crystal; space group; method; result
ZrPt6Sn; Fm-3m, No. 225; DFT (r2SCAN); total magnetic moment per atom 0.00 μ_B/atom
TaTi3C4; Pm-3m, No. 221; PET-OMAD-S (machine-learned potential); "polycrystalline transverse sound velocity 4.771 km/s; ΘD (elastic) 726.1 K"
Ca2AuAs; Fm-3m, No. 225; hybrid DFT (HSE06); computed min. direct gap 0.38 eV
Hg2CdBr2F4; P-3m1; r2SCAN+D4; volume 21.4 Å³ per atom